* TiVSi (Pnma): DFT (r2SCAN) interband ε2 (3 eV) 17, interband ε2 (5 eV) 7.7